Formula, Space group, Functional, Result
hexagonal Rb3Sb, P6_3/mmc, r2SCAN+rVV10, unit-cell volume (Z = 2) 383.1 Å³; volume per atom 47.89 Å³
Li2Mg3Si2, R3m, r²SCAN, unit-cell volume (hexagonal axes) 383.9 Å³; number of formula units Z 3
Pb5SrTe6, C2/m, HSE06, unit-cell volume 844.3 Å³; number of atoms in the cell 24; volume per atom 35.18 Å³
antifluorite Rb2Te, Fm-3m, PBEsol, unit-cell volume 599.5 Å³; number of atoms in the cell 12; volume per atom 49.95 Å³
BaF2, P4_2/mnm, HSE06, unit-cell volume (6 atoms) 143.8 Å³
La2InN, P63/mmc, r²SCAN, unit-cell volume 206.2 Å³; number of atoms in the cell 8
Hf4In5Zn, P4/mmm, HSE06, unit-cell volume (Z = 1) 213.1 Å³
Mg3SnZn2, P4/mmm, HISS, unit-cell volume 118.9 Å³; number of atoms in the cell 6; volume per atom 19.82 Å³
B2 CoHf, Pm-3m, optB86b-vdW, unit-cell volume (Z = 1) 30.44 Å³; volume per atom 15.22 Å³
Mo2Nb3Ru2, R-3m, HSE06, "unit-cell volume (hexagonal axes, Z = 3) 329.1 Å³; volume per atom 15.67 Å³"
GeSi, I-4m2, PBE, unit-cell volume 438.8 Å³; number of atoms in the cell 20
Cd2Zn2SeTe3, Pmm2, WC, unit-cell volume (8 atoms) 239.4 Å³
Al2NiRu, P4/mmm, LDA, unit-cell volume 48.84 Å³; number of atoms in the cell 4
vacancy-ordered double perovskite Cl6Rb2Zr, -, LDA, unit-cell volume 926.3 Å³; number of atoms in the cell 36
AsNbPTa, Pc, optB88-vdW, unit-cell volume (8 atoms) 136.0 Å³
Ba2O6SnTi, P4/mmm, PBEsol, unit-cell volume (Z = 1) 133.0 Å³
Ag6Al4CuNi5, Fmm2, PBEsol, unit-cell volume 874.0 Å³; number of atoms in the cell 64
Nb4Cr, I4/m, r²SCAN, unit-cell volume (Z = 2) 167.0 Å³
AgAuInNi, I-4m2, r2SCAN+rVV10, unit-cell volume 128.5 Å³; number of atoms in the cell 8
In3PAs2, P3m1, PBEsol, unit-cell volume 163.4 Å³; number of formula units Z 1
Te4Zr, P4/mcc, optB86b-vdW, unit-cell volume 308.5 Å³; number of atoms in the cell 10
Pb3Zn2Te5, I-4m2, PBEsol, unit-cell volume 752.9 Å³; number of formula units Z 2; volume per atom 37.64 Å³
HfTiNS, R3m, LDA, "unit-cell volume (hexagonal axes, Z = 3) 151.6 Å³; volume per atom 12.63 Å³"
CuIn4RhSc2, Amm2, r²SCAN, unit-cell volume 318.1 Å³; number of atoms in the cell 16
SSe3Te2Y4, C2, PET-MAD-S 1.6 (machine-learned potential), unit-cell volume 637.3 Å³; number of formula units Z 2
Li2O, Fm-3m, r²SCAN, unit-cell volume (Z = 4) 95.64 Å³; volume per atom 7.970 Å³
HfO6PbSrTi, I-4, PBEsol, unit-cell volume 254.5 Å³; number of formula units Z 2; volume per atom 12.73 Å³
As3HgO6Tl, R3, r²SCAN, unit-cell volume (hexagonal axes) 645.4 Å³; number of formula units Z 3
CdGeSe, P3m1, rev-vdW-DF2, unit-cell volume 70.30 Å³; number of formula units Z 1; volume per atom 23.43 Å³
Al2C2Cr3Mo, P3m1, r²SCAN, unit-cell volume 92.06 Å³; number of atoms in the cell 8
O4SiTi, Cmmm, rigid-ion Morse (force field), unit-cell volume 112.4 Å³; number of atoms in the cell 12
CrFeLi2O4, C2/c, PBE, unit-cell volume (Z = 4) 288.3 Å³